Computed values

Task: estimate the HSE06 result for the H_i defect in Mg2CdSe3 (Cc).
Answer: E(+/-) - E_VBM 1.93 eV and E_CBM - E(+/-) 0.96 eV

Task: estimate the HSE06 result for the N_Te defect in SrCaTeSe (R3m) (remark: further charges may be stable).
Answer: E(0/-) - E_VBM 0.55 eV and E_CBM - E(0/-) 1.86 eV

Task: estimate the HSE06 result for the Mg_Ga defect in hexagonal InGaO3 (P63/mmc).
Answer: E(+/0) - E_VBM 0.69 eV, E_CBM - E(+/0) 2.59 eV, E(0/-) - E_VBM 0.88 eV and E_CBM - E(0/-) 2.40 eV

Task: estimate the r²SCAN with HSE06 band edges result for the H_i defect in titanite-type CaAlTaO5.
Answer: E(+/-) - E_VBM 4.39 eV and E_CBM - E(+/-) 1.15 eV

Task: estimate the HSE06 result for F on O's site next to Zn on Al's site in alpha-Al2O3 (R-3c).
Answer: E(+/0) - E_VBM 0.55 eV, E_CBM - E(+/0) 7.55 eV, E(0/2-) - E_VBM 7.51 eV and E_CBM - E(0/2-) 0.60 eV

Q: What does HSE06 give for the Ag_i defect in O66.67Si16.67Zr16.67 glass (mean over sites) (remark: this method failed its lab check; a learned potential made the glass)?
A: The E(2+/+) - E_VBM is 0.57 eV, the E_CBM - E(2+/+) is 5.00 eV, the E(+/0) - E_VBM is 4.68 eV and the E_CBM - E(+/0) is 0.89 eV.

Q: What does r²SCAN with HSE06 band edges give for the Cl_S defect in RhSbS3 (Pnma) (site 4c at 0.17 0.25 0.49)?
A: The E(+/0) - E_VBM is 1.23 eV and the E_CBM - E(+/0) is 0.01 eV.

Q: What does r2SCAN give for electrons trapped by the film itself in amorphous TeO2 (mean over sites) (remark: the same calculation in HSE06 failed its lab check; a learned potential made the glass)?
A: The E(0/-) - E_VBM is 2.48 eV, the E(-/2-) - E_VBM is 1.57 eV and the E(0/2-) - E_VBM is 2.02 eV.

Q: What does DD-RSH-CAM give for interstitial Ta in corundum-type Mg4Ta2O9 (P-3c1)?
A: The E(4+/3+) - E_VBM is 5.07 eV, the E_CBM - E(4+/3+) is 2.80 eV, the E(3+/2+) - E_VBM is 5.11 eV and the E_CBM - E(3+/2+) is 2.76 eV.

Task: estimate the HSE06 result for the W_Bi defect in Sr2Bi2O7 (Imma) (site 4d at 0.25 0.25 0.75) (remark: further charges may be stable).
Answer: E(+/0) - E_VBM 1.66 eV and E_CBM - E(+/0) 0.01 eV

Q: What does r²SCAN+rVV10 with HSE06 band edges give for the Se_Sb defect in anti-Ruddlesden-Popper Ca4Sb2O (I4/mmm)?
A: The E(+/0) - E_VBM is 1.53 eV and the E_CBM - E(+/0) is 0.01 eV.

Task: estimate the HSE06 result for the F_S defect in Ba5Se4S (Immm).
Answer: E(+/0) - E_VBM 2.80 eV and E_CBM - E(+/0) 0.04 eV

Task: estimate the HSE06 result for the Pt_i defect in La40O60 glass (mean over sites) (remark: this method failed its lab check; a learned potential made the glass).
Answer: E(4+/3+) - E_VBM 0.99 eV, E_CBM - E(4+/3+) 3.77 eV, E(3+/2+) - E_VBM 0.96 eV, E_CBM - E(3+/2+) 3.81 eV, E(2+/+) - E_VBM 2.71 eV and E_CBM - E(2+/+) 2.06 eV

Q: What does HSE06 give for Mg vacancy in MgCdSi2P4 (I-4) (remark: further charges may be stable)?
A: The E(4+/3+) - E_VBM is 0.35 eV, the E_CBM - E(4+/3+) is 1.76 eV, the E(3+/0) - E_VBM is 0.46 eV, the E_CBM - E(3+/0) is 1.65 eV, the E(0/-) - E_VBM is 0.60 eV and the E_CBM - E(0/-) is 1.51 eV.

Q: What does r²SCAN+rVV10 with HSE06 band edges give for the Li_Cd defect in Cd5SeS4 (R3m) (site 3a at 0 0 0.4)?
A: The E(0/-) - E_VBM is 0.14 eV and the E_CBM - E(0/-) is 1.57 eV.

Task: estimate the DD-RSH-CAM result for As on Se's site in rock-salt BaSe (Fm-3m).
Answer: E(3+/+) - E_VBM 0.86 eV, E_CBM - E(3+/+) 2.58 eV, E(+/0) - E_VBM 0.99 eV, E_CBM - E(+/0) 2.45 eV, E(0/-) - E_VBM 1.86 eV and E_CBM - E(0/-) 1.58 eV

Task: estimate the DD-RSH-CAM result for the v_Se defect in CuZn2AlSe4 (I-42m).
Answer: E(2+/0) - E_VBM 1.33 eV, E_CBM - E(2+/0) 1.66 eV, E(0/-) - E_VBM 2.42 eV, E_CBM - E(0/-) 0.57 eV, E(-/2-) - E_VBM 2.80 eV and E_CBM - E(-/2-) 0.19 eV

Q: What does HSE06 give for the Nb_Zr defect in Al18.18O63.64Zr18.18 glass (mean over sites) (remark: this method failed its lab check; a learned potential made the glass)?
A: The E(+/0) - E_VBM is 3.68 eV, the E_CBM - E(+/0) is 1.59 eV, the E(0/-) - E_VBM is 4.48 eV and the E_CBM - E(0/-) is 0.79 eV.

Task: estimate the HSE06 result for the Li_Ca defect in Ca2ScSbO6 (P21/c) (remark: further charges may be stable).
Answer: E(+/0) - E_VBM 0.47 eV, E_CBM - E(+/0) 5.32 eV, E(0/-) - E_VBM 0.76 eV and E_CBM - E(0/-) 5.02 eV

Task: estimate the HSE06 result for the La_Hf–Si_Hf complex in HfSiO4 (I41/amd).
Answer: E(0/-) - E_VBM 1.07 eV, E_CBM - E(0/-) 6.17 eV, E(-/2-) - E_VBM 5.43 eV, E_CBM - E(-/2-) 1.81 eV, E(2-/3-) - E_VBM 5.83 eV and E_CBM - E(2-/3-) 1.41 eV

Task: estimate the HSE06 result for the Pm_Cd defect in chalcopyrite CdGeAs2 (remark: 4f levels left out).
Answer: E(+/0) - E_VBM 0.52 eV and E_CBM - E(+/0) 0.00 eV

Q: What does PBE0 give for the H_i defect in cubic Sc2O3?
A: The E(+/-) - E_VBM is 4.17 eV.

Q: What does r²SCAN with HSE06 band edges give for the Mg_Al defect in BaAl2(P2O7)2 (P-1) (remark: further charges may be stable)?
A: The E(0/-) - E_VBM is 1.85 eV and the E_CBM - E(0/-) is 5.63 eV.

Experiment gives Ga2O3 (β, C2/m) a defect level above the valence band of 0.165 eV (film, for N, acceptor).
Q: What does HSE06 give for the N_O defect in Rh2O3(II)-type Ga2O3 (site 8d at 0.15 0.39 0.4) (remark: further charges may be stable)?
A: The E(3+/+) - E_VBM is 1.43 eV, the E_CBM - E(3+/+) is 2.86 eV, the E(+/0) - E_VBM is 1.85 eV, the E_CBM - E(+/0) is 2.44 eV, the E(0/-) - E_VBM is 2.19 eV and the E_CBM - E(0/-) is 2.10 eV.